Calculated properties

With DFT (r2SCAN), we obtain for RbCs4Cl5 (space group Immm) a r²SCAN bandgap excluding SOC of 5.55 eV.